At the DFT (r2SCAN) level, Y2Ni2Ag [Cmmm] shows an energy above the hull (EAH) of 0.0 meV per atom, a cohesive energy of 4.45 eV per atom, a density of states at the Fermi level of 0.77 per eV per atom, a bare electronic specific heat coefficient γ of 9.05 mJ/(mol K²) and a density ρ of 6.87 g/cm³.

According to DFT (r2SCAN), Ag9In2Bi [P4/mmm, No. 123] has an energy above the hull (EAH) of 43 meV per atom, a cohesive energy of 2.74 eV per atom, a density of states at the Fermi level of 0.28 per eV per atom, a bare electronic specific heat coefficient γ of 7.9 mJ/(mol K²), a density ρ of 10.24 g/cm³ and a formation enthalpy with spin-orbit coupling of 0.012 eV per atom.

At the r²SCAN+rVV10 level, Y4CP [C2/c, No. 15] shows an energy above the hull (EAH) of 72 meV per atom, a cohesive energy of 5.54 eV per atom, a density of states at the Fermi level of 0.55 per eV per atom, a bare electronic specific heat coefficient γ of 7.74 mJ/(mol K²) and a density ρ of 4.40 g/cm³.

According to DFT (r2SCAN), Co3ZnIn2 [P4/mmm, No. 123] has an energy above the hull (EAH) of 190 meV per atom, a cohesive energy of 3.25 eV per atom, a density of states at the Fermi level of 0.34 per eV per atom, a bare electronic specific heat coefficient γ of 4.74 mJ/(mol K²) and a density ρ of 9.16 g/cm³.

According to DFT (r2SCAN), Mg2Pd3Sn [P-3m1, No. 164] has an energy above the hull (EAH) of 0.0 meV per atom, a cohesive energy of 3.86 eV per atom, a density of states at the Fermi level of 0.33 per eV per atom, a bare electronic specific heat coefficient γ of 4.68 mJ/(mol K²), a density ρ of 8.22 g/cm³ and a formation enthalpy with spin-orbit coupling of -0.689 eV per atom.

According to DFT (r2SCAN), BaLaPd4 [F-43m, No. 216] has an energy above the hull (EAH) of 63 meV per atom, a cohesive energy of 4.42 eV per atom, a density of states at the Fermi level of 0.63 per eV per atom, a bare electronic specific heat coefficient γ of 8.88 mJ/(mol K²) and a density ρ of 9.43 g/cm³.

According to DFT (r2SCAN), Ti2Pd3Sb [C2/m] has an energy above the hull (EAH) of 112 meV per atom, a cohesive energy of 4.57 eV per atom, a density of states at the Fermi level of 0.76 per eV per atom, a bare electronic specific heat coefficient γ of 10.68 mJ/(mol K²), a density ρ of 9.09 g/cm³ and a formation enthalpy with spin-orbit coupling of -0.531 eV per atom.

At the DFT (r2SCAN) level, Li2Nd2Si3 [Cmcm] shows an energy above the hull (EAH) of 0.0 meV per atom, a density of states at the Fermi level of 0.14 per eV per atom, a bare electronic specific heat coefficient γ of 2.31 mJ/(mol K²) and a density ρ of 4.60 g/cm³.

According to DFT (r2SCAN), FeNi2Rh [I4/mmm, No. 139] has an energy above the hull (EAH) of 20 meV per atom, a cohesive energy of 4.97 eV per atom, a density of states at the Fermi level of 0.38 per eV per atom, a bare electronic specific heat coefficient γ of 3.56 mJ/(mol K²) and a density ρ of 9.66 g/cm³.

According to DFT (r2SCAN), Mn3CuAl4 [Pmmm] has an energy above the hull (EAH) of 17 meV per atom, a cohesive energy of 3.78 eV per atom, a density of states at the Fermi level of 0.34 per eV per atom, a bare electronic specific heat coefficient γ of 6.40 mJ/(mol K²) and a density ρ of 5.17 g/cm³.

According to DFT (r2SCAN), Zr3VIn2C2 [P3m1] has an energy above the hull (EAH) of 56 meV per atom, a cohesive energy of 5.90 eV per atom, a density of states at the Fermi level of 0.36 per eV per atom, a bare electronic specific heat coefficient γ of 6.72 mJ/(mol K²) and a density ρ of 6.96 g/cm³.

At the r²SCAN+rVV10 level, Cs(NH3)2Te [C2/c] shows an energy above the hull (EAH) of 18 meV per atom, a cohesive energy of 3.18 eV per atom, a density of states at the Fermi level of 0.013 per eV per atom, a bare electronic specific heat coefficient γ of 0.3 mJ/(mol K²), a density ρ of 3.31 g/cm³ and a formation enthalpy with spin-orbit coupling of -0.493 eV per atom.

At the DFT (r2SCAN) level, TiV6W5 [Immm, No. 71] shows an energy above the hull (EAH) of 17 meV per atom, a cohesive energy of 6.10 eV per atom, a density of states at the Fermi level of 0.95 per eV per atom, a bare electronic specific heat coefficient γ of 26.8 mJ/(mol K²), a density ρ of 12.14 g/cm³ and a formation enthalpy with spin-orbit coupling of -0.044 eV per atom.

At the DFT (r2SCAN) level, LaPd2Al5 [Immm, No. 71] shows an energy above the hull (EAH) of 0.0 meV per atom, a cohesive energy of 4.52 eV per atom, a density of states at the Fermi level of 0.30 per eV per atom, a bare electronic specific heat coefficient γ of 5.60 mJ/(mol K²) and a density ρ of 5.44 g/cm³.

At the DFT (r2SCAN) level, Y3PdZn3 [Imm2] shows an energy above the hull (EAH) of 52 meV per atom, a cohesive energy of 3.50 eV per atom, a density of states at the Fermi level of 0.77 per eV per atom, a bare electronic specific heat coefficient γ of 12.74 mJ/(mol K²) and a density ρ of 6.12 g/cm³.

According to DFT (r2SCAN), SrAu2ZnIn [I-4m2, No. 119] has an energy above the hull (EAH) of 22 meV per atom, a cohesive energy of 3.08 eV per atom, a density of states at the Fermi level of 0.48 per eV per atom, a bare electronic specific heat coefficient γ of 5.70 mJ/(mol K²), a density ρ of 9.52 g/cm³ and a formation enthalpy with spin-orbit coupling of -0.591 eV per atom.